HSE06+SOC predicts that hole transport in monoclinic Hg2SO4 (space group P2/c, monoclinic) has a Seebeck coefficient at 300 K (doping 1e+18 per cm³) of 423 μV/K, a Seebeck coefficient at 300 K (doping 1e+19 per cm³) of 231 μV/K, a Seebeck coefficient at 300 K (doping 1e+20 per cm³) of 81 μV/K and a Seebeck coefficient at 300 K (doping 1e+21 per cm³) of 25 μV/K.
HSE06+SOC gives n-type conduction in cubic Mg6TiO8 (space group Fm-3m, cubic) a Seebeck coefficient at 300 K (doping 1e+18 per cm³) of -792 μV/K, a Seebeck coefficient at 300 K (doping 1e+19 per cm³) of -594 μV/K, a Seebeck coefficient at 300 K (doping 1e+20 per cm³) of -395 μV/K and a Seebeck coefficient at 300 K (doping 1e+21 per cm³) of -199 μV/K.
r2SCAN+SOC predicts that n-type conduction in orthorhombic Cu3TaSe2S2 (space group Cmm2, orthorhombic) has a Seebeck coefficient at 300 K (doping 1e+18 per cm³) of -630 μV/K, a Seebeck coefficient at 300 K (doping 1e+19 per cm³) of -432 μV/K, a Seebeck coefficient at 300 K (doping 1e+20 per cm³) of -240 μV/K and a Seebeck coefficient at 300 K (doping 1e+21 per cm³) of -80 μV/K.
HSE06+SOC predicts that holes in Mg2SeS (space group I-42d) has a Seebeck coefficient at 300 K (doping 1e+18 per cm³) of 626 μV/K, a Seebeck coefficient at 300 K (doping 1e+19 per cm³) of 430 μV/K, a Seebeck coefficient at 300 K (doping 1e+20 per cm³) of 251 μV/K and a Seebeck coefficient at 300 K (doping 1e+21 per cm³) of 107 μV/K.
r2SCAN+SOC predicts that hole transport in orthorhombic YAgSe2 (space group P212121, orthorhombic) has a Seebeck coefficient at 300 K (doping 1e+18 per cm³) of 428 μV/K, a Seebeck coefficient at 300 K (doping 1e+19 per cm³) of 236 μV/K, a Seebeck coefficient at 300 K (doping 1e+20 per cm³) of 81 μV/K and a Seebeck coefficient at 300 K (doping 1e+21 per cm³) of 32 μV/K.
HSE06+SOC gives hole transport in trigonal InGeO3 (space group P-31m, trigonal) a Seebeck coefficient at 300 K (doping 1e+18 per cm³) of 560 μV/K, a Seebeck coefficient at 300 K (doping 1e+19 per cm³) of 364 μV/K, a Seebeck coefficient at 300 K (doping 1e+20 per cm³) of 180 μV/K and a Seebeck coefficient at 300 K (doping 1e+21 per cm³) of 68 μV/K.
r2SCAN+SOC predicts that hole transport in monoclinic AgPdO2 (space group P2/m, monoclinic) (remark: The undoped crystal's own electrons and holes change the coefficient by 10 μV/K or more up to 10¹⁸ per cm³ at 300 K, up to 10²⁰ at 600 K and up to 10²¹ at 900 K, and the second set's often at heavier doping and lower temperature too. Those values, of which some even have their sign reversed, hang on the gap, and on giving electrons and holes the same relaxation time. r2SCAN usually makes a gap too narrow. HSE06 gives these bands a gap of 1.23 eV) has a Seebeck coefficient at 300 K (doping 1e+18 per cm³) of 223 μV/K, a Seebeck coefficient at 300 K (doping 1e+19 per cm³) of 404 μV/K, a Seebeck coefficient at 300 K (doping 1e+20 per cm³) of 223 μV/K and a Seebeck coefficient at 300 K (doping 1e+21 per cm³) of 74 μV/K.
HSE06+SOC predicts that hole transport in orthorhombic NH4BePO4 (space group Pna21, orthorhombic) has a Seebeck coefficient at 300 K (doping 1e+18 per cm³) of 684 μV/K, a Seebeck coefficient at 300 K (doping 1e+19 per cm³) of 486 μV/K, a Seebeck coefficient at 300 K (doping 1e+20 per cm³) of 291 μV/K and a Seebeck coefficient at 300 K (doping 1e+21 per cm³) of 120 μV/K.